We ran r2SCAN+rVV10 on CsSb4O6Br in No. 191 and found that its Sb–O nearest-neighbor distance is 1.97 Å, its Cs–O nearest-neighbor distance is 3.36 Å and its Sb–Br nearest-neighbor distance is 3.86 Å.
When Li3NiAl2O6 in P-1 is calculated with r2SCAN+U, the Al–O nearest-neighbor distance is 1.88 Å, the Ni–O nearest-neighbor distance is 1.89 Å and the Li–O nearest-neighbor distance is 2.04 Å.
When La3GdCu2O8 in No. 99 is calculated with DFT-r2SCAN, the Cu–O nearest-neighbor distance is 1.98 Å, the Gd–O nearest-neighbor distance is 2.30 Å and the La–O nearest-neighbor distance is 2.36 Å.
When RhPdP in No. 216 is calculated with DFT-r2SCAN, the Pd–P nearest-neighbor distance is 2.42 Å and the Rh–P nearest-neighbor distance is 2.42 Å.
We ran DFT-r2SCAN on α′H-Ca2SiO4 in Pnma and found that its Si–O nearest-neighbor distance is 1.62 Å and its Ca–O nearest-neighbor distance is 2.26 Å.
We ran r2SCAN+rVV10 on AuTeCl8 in No. 2 and found that its Cl–Cl nearest-neighbor distance is 2.02 Å, its Au–Cl nearest-neighbor distance is 2.28 Å and its Te–Cl nearest-neighbor distance is 2.33 Å.
When VO(SO4)·H2O in No. 19 is calculated with r2SCAN+U, the H–O nearest-neighbor distance is 0.98 Å, the S–O nearest-neighbor distance is 1.46 Å and the V–O nearest-neighbor distance is 1.64 Å.
We ran r2SCAN+rVV10 on Rb2SnSbH in No. 11 and found that its Sn–H nearest-neighbor distance is 1.84 Å, its Rb–H nearest-neighbor distance is 2.79 Å and its Sn–Sb nearest-neighbor distance is 2.91 Å.
We ran DFT-r2SCAN on Rb2NaZn2F7 in No. 139 and found that its Zn–F nearest-neighbor distance is 1.98 Å, its Na–F nearest-neighbor distance is 2.78 Å and its Rb–F nearest-neighbor distance is 2.85 Å.
When C15H16AgN3O3S in No. 2 is calculated with r2SCAN+rVV10, the N–H nearest-neighbor distance is 1.02 Å, the C–H nearest-neighbor distance is 1.08 Å, the C–O nearest-neighbor distance is 1.22 Å, the C–N nearest-neighbor distance is 1.34 Å, the C–C nearest-neighbor distance is 1.38 Å and the C–S nearest-neighbor distance is 1.76 Å.
We ran DFT-r2SCAN on Sr2Pt4Zn3Sn in No. 115 and found that its Pt–Zn nearest-neighbor distance is 2.53 Å, its Pt–Sn nearest-neighbor distance is 2.64 Å and its Sr–Zn nearest-neighbor distance is 3.29 Å.
When Rb3CuF5 in P4/mbm is calculated with r2SCAN+U, the Cu–F nearest-neighbor distance is 1.87 Å and the Rb–F nearest-neighbor distance is 2.71 Å.
We ran DFT-r2SCAN on Ag4In3 in No. 139 and found that its Ag–In nearest-neighbor distance is 2.86 Å.
We ran DFT-r2SCAN on Sr2InIrO6 in P21/c and found that its Ir–O nearest-neighbor distance is 1.93 Å, its In–O nearest-neighbor distance is 2.13 Å and its Sr–O nearest-neighbor distance is 2.48 Å.
When C19H15FO2 in P-1 is calculated with r2SCAN+rVV10, the H–O nearest-neighbor distance is 1.01 Å, the C–H nearest-neighbor distance is 1.08 Å, the C–O nearest-neighbor distance is 1.23 Å, the C–F nearest-neighbor distance is 1.35 Å and the C–C nearest-neighbor distance is 1.37 Å.
When SrY3Ru in No. 194 is calculated with DFT-r2SCAN, the Y–Ru nearest-neighbor distance is 2.73 Å and the Sr–Y nearest-neighbor distance is 3.86 Å.
When MnMoN2 in No. 57 is calculated with DFT-r2SCAN, the Mo–N nearest-neighbor distance is 2.11 Å and the Mn–N nearest-neighbor distance is 2.15 Å.
When Rb2TaPo3O12 in No. 166 is calculated with DFT-r2SCAN, the Ta–O nearest-neighbor distance is 1.97 Å, the Po–O nearest-neighbor distance is 2.05 Å and the Rb–O nearest-neighbor distance is 3.24 Å.
When Ba3YRh2O9 in P-3m1 is calculated with DFT-r2SCAN, the Rh–O nearest-neighbor distance is 1.94 Å, the Y–O nearest-neighbor distance is 2.20 Å and the Ba–O nearest-neighbor distance is 2.86 Å.
When In2Nb3F9 in C2/m is calculated with DFT-r2SCAN, the Nb–F nearest-neighbor distance is 2.08 Å and the In–F nearest-neighbor distance is 2.39 Å.
When Cs2AgLaI6 in No. 164 is calculated with r2SCAN+rVV10, the Ag–I nearest-neighbor distance is 3.06 Å, the La–I nearest-neighbor distance is 3.14 Å and the Cs–I nearest-neighbor distance is 4.19 Å.
When AmTl9Po6 in No. 87 is calculated with r2SCAN+rVV10, the Am–Po nearest-neighbor distance is 3.24 Å and the Tl–Po nearest-neighbor distance is 3.28 Å.
We ran DFT-r2SCAN on Ba6RhPd2Ag in R3 and found that its Pd–Ag nearest-neighbor distance is 2.90 Å, its Ba–Rh nearest-neighbor distance is 2.96 Å and its Ba–Pd nearest-neighbor distance is 3.14 Å.
We ran DFT-r2SCAN on Sr3Mg2Zn7 in No. 166 and found that its Zn–Zn nearest-neighbor distance is 2.77 Å, its Mg–Zn nearest-neighbor distance is 2.81 Å, its Sr–Zn nearest-neighbor distance is 3.28 Å and its Sr–Mg nearest-neighbor distance is 3.35 Å.